Simulation summary

- RbSb2(PO4)(SO4)2 (011) [P-1, #2], Rb termination above O, from the bulk band edges: hybrid DFT (HSE06) CBM depth below vacuum 1.1 eV